Calculated properties

| compound | symmetry | system | method | remark | result |
|---|---|---|---|---|---|
| ZnMnTeSe | R3m | - | r2SCAN+rVV10 | - | isochoric specific heat at 298 K 0.292 J/(g K) |
| TbMn4Al8 | I4/mmm | (110) facet, top layer half a plane of Mn, then 2 Al | r2SCAN meta-GGA | - | surface energy 1.77 J/m² |
| filled skutterudite LaRu4P12 | - | - | r2SCAN meta-GGA | - | vibrational free energy (50 K) 53 meV/atom; vibrational free energy (100 K) 52 meV/atom; vibrational free energy (200 K) 43 meV/atom; vibrational free energy (298 K) 25 meV/atom; vibrational free energy (600 K) -68 meV/atom; vibrational free energy (1000 K) -249 meV/atom |
| Pt5GaAs | P4/mmm | - | GGA-PBEsol | - | calculated band gap 0.00 eV |
| LiSrTa2O6(OH) | Ama2 | holes | HSE06 + SOC | - | Seebeck coefficient at 300 K (doping 1e+18 per cm³) 639 μV/K; Seebeck coefficient at 300 K (doping 1e+19 per cm³) 441 μV/K; Seebeck coefficient at 300 K (doping 1e+20 per cm³) 251 μV/K; Seebeck coefficient at 300 K (doping 1e+21 per cm³) 106 μV/K |
| PbTi3O7 | P2_1/m | O self-interstitial (O_{i}) | r2SCAN with HSE06 band edges | further charges may be stable | emission width at 300 K (electron capture at charge 0) 0.61 eV |
| Cmcm InBr(010) on P-421m BaS3(001) | - | - | r2SCAN+rVV10 | - | work of separation 0.26 J/m²; shortest distance across 3.10 Å; interface dipole -0.12 eV |
| La3NTe3 | Pnma | - | Boltzmann equation in r2SCAN | - | share of the lattice thermal conductivity that is tunnelling between modes at 300 K by the Boltzmann equation in r2SCAN 13.06 %; ratio of the best direction's lattice thermal conductivity to the worst's at 300 K by the Boltzmann equation in r2SCAN 2.22; lattice thermal conductivity in its worst direction at 300 K by the Boltzmann equation in r2SCAN 0.75 W/(m K); mean width of the phonons, as a share of their frequency, at 300 K by the Boltzmann equation in r2SCAN 3.21 %; mean lattice thermal conductivity in r2SCAN at 300 K 1.06 W/(m K) |